First-principles data

formula	symmetry	theory	unit cell volume (Z = 2) [Å³]
CaGa₂SiP₄	I-42m, #121	GGA-PBEsol	348.6